## monoclinic Al2Na4NbO10Ta [Pm]
PBE0 results
cell volume per atom: 12 Å3/atom

## hexagonal CoP2Ti6 [P-62m]
r²SCAN results
Drude plasma frequency: 2.06 eV
Fermi-surface rms average of vF: 2.08 ×10⁵ m/s
ρλ: 26.7 ×10⁻¹⁶ Ω m²
smallest intraband plasma frequency: 1.37 eV
highest plasma frequency ωp in any direction: 3.00 eV
ρ0λ along the best axis: 13.4 ×10⁻¹⁶ Ω m²

## tetragonal BMg2Pt5 [I4mm]
PBEsol + SOC results
superconducting Tc for a Coulomb pseudopotential of 0.10: 0.00 K
superconducting Tc for a Coulomb pseudopotential of 0.16: 0.00 K

## tetragonal Pd6PtRh [P4/mmm], Va_Pd^{×} (next to 8 Pd and 4 Pt), 32-atom host supercell
r²SCAN results
density of states within about 0.4 eV of the Fermi energy: 1.605 states/eV per atom

## PaHBrCl [R3m]
r²SCAN+rVV10 results
calculated insulating-spin bandgap: 4.93 eV

## tetragonal Br5ClCs2W [I4mm], Na_Cs, on 1 of 8 sublattice sites
r²SCAN+SOC results
density of states within about 0.4 eV of the Fermi energy: 0.672 states/eV per atom

## tetragonal AlCuS4Zn2 [I-42m], N_S
r²SCAN with HSE06 band edges results
remark: further charges may be stable
E(0/−1) - E_VBM: 0.82 eV
E_CBM - E(0/−1): 2.27 eV

## orthorhombic AgSTl [Pnma]
r²SCAN results
root-mean-square displacement of thallium atoms along a at 298 K: 0.175 Å
RMS atomic displacement (Tl, b axis, 298 K): 0.187 Å
rms displacement of Tl along c at 298 K: 0.167 Å
root-mean-square displacement of silver atoms along a at 298 K: 0.213 Å
RMS atomic displacement (Ag, b axis, 298 K): 0.157 Å
rms displacement of Ag along c at 298 K: 0.168 Å

## Mo4N3 [Imm2]
r²SCAN results
real relative permittivity (n² − k²) at 633 nm: 3.5
imaginary part of the dielectric function at 633 nm: 26

## trigonal AlIn5N6 [P3m1]
r²SCAN results
remark: without LO-TO splitting
highest Γ-point phonon frequency: 759 cm^-1

## double perovskite GeLa2MgO6
PBEsol results
remark: doubtful: two programs disagree under PBEsol
extraordinary minus ordinary refractive index: -0.046

## B19 PdZr
r²SCAN results
distance between the nearest zirconium and palladium atoms: 2.85 Å

## tetragonal GeO4Pb [P-421m]
r²SCAN results
cell volume per atom: 12 Å3/atom

## triclinic C7H17NO7S [P-1]
r²SCAN + SOC results
valence-band spin splitting Δv: 0.00 meV
VB spin-splitting coefficient α: 0.00 eV Å
conduction-electron spin splitting: 0.00 meV
spin-splitting coefficient α for conduction electrons: 0.00 eV Å

## Sc5Ge2 [C2/c]
r²SCAN results
shear modulus: 43 GPa

## rhombohedral AcBrGeMg [R-3m]
HSE06 results
calculated Eg^dir: 1.56 eV
calculated E_gap with SO coupling: 1.31 eV
calculated minimum direct band gap with spin-orbit coupling: 1.56 eV